{"formula": "KBiO2 (potassium bismuth oxide)", "sg": "C2/c, No. 15", "xc": "the Bethe-Salpeter equation (on r²SCAN's bands)", "binding energy of the lowest singlet exciton by the Bethe-Salpeter equation [eV]": 0.389}
{"formula": "Li4 N6 Si2 Sr3", "sg": "C2/m, No. 12", "xc": "the Bethe-Salpeter equation (on r²SCAN's bands)", "binding energy of the lowest singlet exciton by the Bethe-Salpeter equation [eV]": 0.408, "height of the first bright exciton above the lowest singlet [meV]": 0.000, "separation of the lowest singlet from the first that isn't dark [meV]": 0.000, "total oscillator strength of the first bright exciton [per nm³]": 0.60, "best-polarised oscillator strength of the first bright exciton [per nm³]": 1.8}
{"formula": "spinel Na2WO4", "case": "gap: G0W0", "xc": "the Bethe-Salpeter equation (on r²SCAN's bands)", "binding energy of the lowest singlet exciton by the Bethe-Salpeter equation [eV]": 2.991, "height of the first bright exciton above the lowest singlet [meV]": 281, "separation of the lowest singlet from the first that isn't dark [meV]": 281, "total oscillator strength of the first bright exciton [per nm³]": 1.27, "best-polarised oscillator strength of the first bright exciton [per nm³]": 1.3, "height of the lowest singlet exciton above the lowest triplet [meV]": 521.7}
{"formula": "Rb4PtZnO2 (rubidium platinum zinc oxide)", "sg": "C2/m, No. 12", "xc": "the Bethe-Salpeter equation (on r²SCAN's bands)", "binding energy of the lowest singlet exciton by the Bethe-Salpeter equation [eV]": 0.752, "height of the first bright exciton above the lowest singlet [meV]": 309, "separation of the lowest singlet from the first that isn't dark [meV]": 0.000, "height of the lowest singlet exciton above the lowest triplet [meV]": 272.5}
{"formula": "Au1 B1 Ba2 O3", "sg": "P-3m1, No. 164", "xc": "the Bethe-Salpeter equation (on r²SCAN's bands)", "binding energy of the lowest singlet exciton by the Bethe-Salpeter equation [eV]": 0.854, "height of the first bright exciton above the lowest singlet [meV]": 228, "separation of the lowest singlet from the first that isn't dark [meV]": 228, "total oscillator strength of the first bright exciton [per nm³]": 2.02, "best-polarised oscillator strength of the first bright exciton [per nm³]": 3.0, "height of the lowest singlet exciton above the lowest triplet [meV]": 360.2}
{"formula": "C7 K1 N7 Pt3", "sg": "C2, No. 5", "case": "gap: HSE06", "xc": "the Bethe-Salpeter equation (on r²SCAN's bands)", "binding energy of the lowest singlet exciton by the Bethe-Salpeter equation [eV]": 0.980, "height of the first bright exciton above the lowest singlet [meV]": 0.000, "separation of the lowest singlet from the first that isn't dark [meV]": 0.000, "total oscillator strength of the first bright exciton [per nm³]": 0.85, "best-polarised oscillator strength of the first bright exciton [per nm³]": 2.6, "height of the lowest singlet exciton above the lowest triplet [meV]": 300.3}
{"formula": "MgBr2 (magnesium bromide)", "sg": "P-3m1, No. 164", "xc": "the Bethe-Salpeter equation (on r²SCAN's bands)", "binding energy of the lowest singlet exciton by the Bethe-Salpeter equation [eV]": 0.399, "height of the first bright exciton above the lowest singlet [meV]": 0.000, "total oscillator strength of the first bright exciton [per nm³]": 1.18, "height of the lowest singlet exciton above the lowest triplet [meV]": 110.4}
{"formula": "OsZn2H6 (osmium zinc hydride)", "sg": "Fm-3m, No. 225", "xc": "the Bethe-Salpeter equation (on r²SCAN's bands)", "binding energy of the lowest singlet exciton by the Bethe-Salpeter equation [eV]": 0.113, "height of the first bright exciton above the lowest singlet [meV]": 1}
{"formula": "NaOsAlH6 (sodium osmium aluminum hydride)", "sg": "F-43m, No. 216", "xc": "the Bethe-Salpeter equation (on r²SCAN's bands)", "binding energy of the lowest singlet exciton by the Bethe-Salpeter equation [eV]": 0.416, "height of the first bright exciton above the lowest singlet [meV]": 129, "total oscillator strength of the first bright exciton [per nm³]": 0.34, "height of the lowest singlet exciton above the lowest triplet [meV]": 17.7}
{"formula": "C2 K1 N3", "sg": "P2/c, No. 13", "xc": "the Bethe-Salpeter equation (on r²SCAN's bands)", "binding energy of the lowest singlet exciton by the Bethe-Salpeter equation [eV]": 1.598, "height of the first bright exciton above the lowest singlet [meV]": 0.000, "total oscillator strength of the first bright exciton [per nm³]": 6.68, "best-polarised oscillator strength of the first bright exciton [per nm³]": 20.0, "height of the lowest singlet exciton above the lowest triplet [meV]": 741.9}
{"formula": "Li1 O3 P1", "sg": "I-42d, No. 122", "xc": "the Bethe-Salpeter equation (on r²SCAN's bands)", "binding energy of the lowest singlet exciton by the Bethe-Salpeter equation [eV]": 1.437, "height of the first bright exciton above the lowest singlet [meV]": 0.000, "total oscillator strength of the first bright exciton [per nm³]": 0.32, "best-polarised oscillator strength of the first bright exciton [per nm³]": 0.5, "height of the lowest singlet exciton above the lowest triplet [meV]": 353.0}
{"formula": "Al1 Cl3 N1 S1", "sg": "C2/m, No. 12", "xc": "the Bethe-Salpeter equation (on r²SCAN's bands)", "binding energy of the lowest singlet exciton by the Bethe-Salpeter equation [eV]": 1.011, "height of the first bright exciton above the lowest singlet [meV]": 81, "total oscillator strength of the first bright exciton [per nm³]": 0.14, "best-polarised oscillator strength of the first bright exciton [per nm³]": 0.4, "splitting between the lowest singlet and triplet excitons [meV]": 1390.7}